DFT results

SevenNet-l3i5 (machine-learned potential) predicts that rhenium diboride (space group P63/mmc) has a cell volume V (Z = 4) of 107.5 Å³ and a volume per atom of 8.961 Å³.

r2SCAN predicts that In2PAs (space group P21/m) has a cell volume V of 219.3 Å³ and a number of formula units Z of 2.

PET-OMat-S (machine-learned potential) gives Ni8AgAl3 (space group P-6m2) a cell volume V (Z = 1) of 144.4 Å³.

r2SCAN gives TiPd5Al4 (space group P4/mmm) a cell volume V of 145.0 Å³, a number of formula units Z of 1 and a volume per atom of 14.50 Å³.